Computed values

crystal, system, method, remark, electron barrier [eV], hole barrier [eV]
"interfacial boron impurity on silicon lattice sites, epitaxial NiSi₂(111) on Si(111), type A", 1.95×10¹⁴ cm⁻², r²SCAN, the Fermi level reaches a band edge; a lone dopant may differ; an idealized interface; this method failed its lab check, 0.77, 0.01